DFT (PBEsol) run on orthorhombic La3Fe2AlO9 [Cmmm] finished: volume of the unit cell = 330.4 Å³, number of atoms in the cell = 30